First-principles data

compound; symmetry; functional; unit cell volume (2 atoms) [Å³]
In; I4/mmm; RPBE; 56.46